- HfPbK<sub>2</sub>Te<sub>4</sub> (P2/m): HSE06 hybrid DFT volume of the unit cell (8 atoms) 283.0 Å³, volume per atom 35.37 Å³
- Bi<sub>2</sub>In<sub>2</sub>Au<sub>5</sub>Co (P3m1): r2SCAN meta-GGA volume of the unit cell (Z = 1) 218.7 Å³
- Cs<sub>2</sub>SICl<sub>3</sub>Br<sub>2</sub> (Fmm2): PET-MAD-S 1.6 (machine-learned potential) volume of the unit cell (Z = 4) 1234 Å³
- CoEr2BaO5 (Immm): DFT (PBEsol) volume of the unit cell (18 atoms) 235.1 Å³
- CdZnZrY (I4/mmm): N12 volume of the unit cell 347.0 Å³, number of formula units Z 4
- SnV<sub>6</sub>Ge (P-6m2): DFT (PBEsol) volume of the unit cell 113.1 Å³, number of formula units Z 1, volume per atom 14.13 Å³
- beta-MnO<sub>2</sub>: DFT (PBEsol) volume of the unit cell (Z = 2) 54.04 Å³, volume per atom 9.006 Å³
- AlGa<sub>5</sub>As<sub>4</sub>Sb<sub>2</sub> (P3m1): PET-OMAD-S (machine-learned potential) volume of the unit cell 295.3 Å³, number of formula units Z 1, volume per atom 24.61 Å³
- K<sub>2</sub>RbCsSe<sub>2</sub> (P4mm): r2SCAN meta-GGA volume of the unit cell 232.6 Å³, number of formula units Z 1
- Cs4RbBr5 (R-3m): HSEsol volume of the unit cell (hexagonal axes) 1362 Å³, number of formula units Z 3, volume per atom 45.41 Å³
- InSc<sub>4</sub>C<sub>2</sub>S (P-6m2): DFT (PBEsol) volume of the unit cell 132.5 Å³, number of atoms in the cell 8, volume per atom 16.57 Å³
- Al<sub>3</sub>Ga<sub>4</sub>Sb<sub>7</sub> (R3m): PET-OMat-S (machine-learned potential) volume of the unit cell (hexagonal axes) 1264 Å³, number of atoms in the cell 42
- ZnAs<sub>2</sub> (P2<sub>1</sub>/c): r2SCAN+rVV10 volume of the unit cell (Z = 8) 550.6 Å³, volume per atom 22.94 Å³
- Sn<sub>2</sub>PtBa (Cmcm): r2SCAN meta-GGA volume of the unit cell (Z = 4) 441.0 Å³, volume per atom 27.56 Å³
- NiMgBi<sub>2</sub>O<sub>6</sub> (P2<sub>1</sub>/c): r2SCAN+U volume of the unit cell (20 atoms) 235.8 Å³
- L12 SnPt<sub>3</sub> (Pm-3m): DFT (PBEsol) volume of the unit cell 64.30 Å³, number of atoms in the cell 4
- Cd4CI4 (I4/mmm): DFT (PBE) volume of the unit cell 482.6 Å³, number of atoms in the cell 18
- TaSbAs (P1): DFT (PBEsol) volume of the unit cell 119.4 Å³, number of atoms in the cell 6
- MnGeSSe (Pm): DFT-LDA (remark: doubtful) volume of the unit cell 149.2 Å³, number of atoms in the cell 8, volume per atom 18.65 Å³
- W2CrO9 (Cmmm): MACE-MPA-0 (machine-learned potential) volume of the unit cell 358.6 Å³, number of atoms in the cell 24
- AuK<sub>2</sub>Br<sub>4</sub> (P4/mmm): MACE-MPA-0 (machine-learned potential) volume of the unit cell (7 atoms) 258.2 Å³, volume per atom 36.88 Å³
- Zr<sub>2</sub>NTe (P6<sub>3</sub>/mmc): HSE06 hybrid DFT volume of the unit cell (8 atoms) 139.0 Å³, volume per atom 17.37 Å³
- LiNO3 (R-3c): PET-MAD (a learned potential that was trained on r2SCAN), at its own relaxed structure and not DFT's volume of the unit cell (hexagonal axes) 284.7 Å³, number of formula units Z 6
- K3AsS4 (I-43m): PET-MAD-S 1.6 (machine-learned potential) volume of the unit cell (16 atoms) 451.0 Å³, volume per atom 28.18 Å³
- wurtzite ZnS: DFT-LDA volume of the unit cell 74.75 Å³, number of formula units Z 2
- Ga<sub>3</sub>B<sub>3</sub>N<sub>5</sub>As (P3m1): rev-vdW-DF2 volume of the unit cell 121.8 Å³, number of formula units Z 1
- GaPt<sub>2</sub>Sr<sub>2</sub> (C2/m): MACE-MPA-0 (machine-learned potential) volume of the unit cell (10 atoms) 241.2 Å³
- Zn<sub>2</sub>TeSe (C2): PBE+D3 volume of the unit cell 206.5 Å³, number of formula units Z 2
- SnO<sub>2</sub> (Ima2): r2SCAN meta-GGA volume of the unit cell 628.0 Å³, number of atoms in the cell 24
- Bi<sub>2</sub>SrO<sub>6</sub> (P-31m): LAK volume of the unit cell (Z = 1) 147.2 Å³
- Al<sub>2</sub>ZnAu<sub>2</sub>La (P-3m1): SevenNet-0 (machine-learned potential) volume of the unit cell (Z = 1) 121.7 Å³
- LaFe3(BO3)4 (R32): r2SCAN+U volume of the unit cell (hexagonal axes, Z = 3) 618.6 Å³, volume per atom 10.31 Å³